First-principles data

LiGeN (P63mc); HSE06; calculated band gap: 2.22 eV
PtAu3 (C2/m); r²SCAN; bulk modulus: 179 GPa
cubic CuI (100)/cubic GaSb (100), lattice match 2; r2SCAN+rVV10 with HSE06 band edges (remark: not checked against measurements); valence offset (film less substrate): -0.35 eV; conduction offset (film less substrate): 1.59 eV
PtRu8 (I4/mmm); PET-OMat-S (machine-learned potential); shear modulus (Hill average): 171.6 GPa; Young's modulus (Hill average): 428.9 GPa; elastic constant C11: 541.0 GPa; elastic constant C12: 106.4 GPa; elastic constant C13: 208.7 GPa; elastic constant C33: 442.1 GPa
β-MnO2 (P4_2/mnm); r²SCAN; bulk modulus: 256 GPa [experimental value: bulk modulus 260 GPa (pyrolusite, isothermal)]
C6H8O2N3Cl (P2_1/c); r2SCAN+D4; formation energy: -0.14 eV/atom
C8H12MnN2O4S (Pmc2_1); r2SCAN+rVV10; Neel temperature: 2.2 K; mean field temperature: 5.5 K; Curie Weiss temperature: -8.2 K; magnon bandwidth: 0.65 meV; fastest magnon speed: 0.22 km/s; slowest magnon speed: 0.14 km/s
Cs2CeCo2O6 (R-3m); r2SCAN+U; electron density of states mass: 22 m_e; effective density of conduction states at 300 K: 2.7e+21 per cm³; distance to the next conduction band of its spin: 0.00 eV; hole mass: 11 m_e; hole density of states mass: 15 m_e; effective density of valence states at 300 K: 1.4e+21 per cm³
Cd2PbSiAs4 (I-42m); PET-MAD-S 1.6 (machine-learned potential); elastic constant C44: 35.23 GPa; Poisson's ratio (Hill average): 0.308; longitudinal speed of sound in a polycrystal: 3.901 km/s; transverse speed of sound in a polycrystal: 2.053 km/s; elastic Debye temperature: 228.2 K
cubic GaP (110) covered by trigonal Ta2C (01-11); r2SCAN+rVV10; shortest distance across: 2.18 Å; interface dipole: 0.26 eV
GaAl2Te3 (C2/m); r2SCAN+D4; hole mass (harmonic mean over directions): 0.455 m_e
SnSe2 monolayer supported on NbSe2; r2SCAN+rVV10; unrelaxed work of separation: 0.256 J/m²; spacing: 3.385 Å; work function of the contact: 5.789 eV; change of vacuum level on adding the sheet: -0.116 eV
Ti3NbB4 (Pm); r²SCAN; interband ε2 (3 eV): 16; interband ε2 (5 eV): 11
orthorhombic GeS (100) covered by face-centered cubic Pd (111); r2SCAN+rVV10; shortest distance across: 2.37 Å; interface dipole: 1.07 eV
CdLaLuSiO6 (R3); PBEsol; lowest optical phonon at the zone centre (negative if imaginary): 106.6 cm⁻¹; mean electronic relative permittivity: 4.666; long-wavelength refractive index (mean over directions): 2.160; birefringence (extraordinary less ordinary index): -0.099
Ba3PbS4 (Pm-3m); r2SCAN+rVV10; calculated least direct gap: 1.99 eV
Cs2Rb3BaCl6 (C2/m); r2SCAN+rVV10; calculated band gap: 0.00 eV
C6H18Cl4P2Re (P21/c); r2SCAN+rVV10; energy above hull: 3 meV/atom; cohesive energy: 3.89 eV/atom; density: 2.26 g/cm³; formation energy with spin-orbit coupling: -0.379 eV/atom
BaMn2As2 (I4/mmm), gap: G0W0, wavelength: 365, period: 100, width: 30, height: 150; Meep, on r2SCAN with the gap of VASP's G0W0@r2SCAN; wire-grid extinction ratio at 365 nm: 27.9 dB; wire-grid transmittance at 365 nm: 65 %
Na4TiS4 (P-42_1c); r²SCAN; electron mass (in the ab plane): 2.3 m_e; electron mass (along c): 4.5 m_e
CuZn2GaS4 (I-42m), (0 0 1) face, a half-occupied layer of Zn termination above 2 S; r²SCAN; outer atoms move out from slab middle (Zn): -1.10 Å
La3Ir2Pd2Si4 (Immm); r²SCAN; bulk modulus: 128 GPa
KAu2UI8 (P-1); r2SCAN+rVV10; band centre from the valence band top (filled shells, U 5f): -1.31 eV; electrons per atom (filled shells, I 5p): 5.2; band centre from the valence band top (filled shells, I 5p): -2.27 eV
CO2 (P4_2/mnm), P = 4 GPa; HSE06+D3; calculated band gap: 8.51 eV